Computed values

Formula	Symmetry	System	expt.	Functional	Remark	Result
Mn₂DySiC	Cmcm, #63	-	-	r2SCAN	-	density 7.41 g/cm³; energy above competing phases -29 meV/atom; states at Fermi level 0.46 per eV per atom
Tl₂NaAsI₆	R3, #146	-	-	r2SCAN+rVV10	-	mean Bader charge (Na) 0.86 e; mean Bader charge (Tl) 0.64 e; mean Bader charge (As) 0.69 e; mean Bader charge (I) -0.47 e
ordered GaAs₀.₄Sb₀.₆	R3m, #160	+0.75% biaxial strain in the (0001) plane	-	r2SCAN+D3(BJ)	-	density of states within about 0.2 eV of the Fermi level 0.025 states/eV per atom
ZnBa₂Ge₂OS₆	P4̄2₁m, #113	at 300 K	-	r2SCAN	-	cubic forces at classical thermal displacements percent of harmonic 18; four phonon percent of heat carrying phonons scattering 9; tunnelling percent of conductivity 7
LiCsCN₂	P2/c, #13	missing Li atom (VLi)	-	r2SCAN with HSE06 band edges	further charges may be stable	unpaired electrons (charge 0) 1; unpaired electrons (charge -1) 0.00
V₂Ba₃Se₃S₄	P6₃, #173	-	-	r2SCAN+rVV10	-	shear modulus 16.0 GPa; Young's modulus 41.8 GPa; Poisson ratio 0.31; density 4.48 g/cm³; hydrostatic bulk modulus 35.9 GPa; universal anisotropy index 0.24
CoNiSb₂S₂	P2₁, #4	-	-	r2SCAN	-	nearest neighbours (Co–S) 2.34 Å; nearest neighbours (Ni–S) 2.38 Å; nearest neighbours (Co–Sb) 2.51 Å; nearest neighbours (Sb–S) 2.51 Å
CdIn2S4	Fd-3m	-	static permittivity 17	r2SCAN0	-	static dielectric constant 11.9
GaNi₂Si₃	C222₁, #20	-	-	r2SCAN	-	states at the Fermi level 0.15 per eV per atom
barium hexafluorostannate	R3̄m, #166	-	-	HSE06	-	calculated band gap 7.51 eV
TlSbH₂F₈	C2/m, #12	-	-	r2SCAN+rVV10	-	distance to the next valence band 1.37 eV
AlZn₆Ca₂	P3̄m1, #164	-	-	r2SCAN	-	formation energy -0.26 eV/atom